First-principles data

With r2SCAN+rVV10, we obtain for a tetragonal ZrAl3 (001)/trigonal CaZn2As2 (10-11) junction a shortest distance across of 2.44 Å and an interface dipole of 0.80 eV.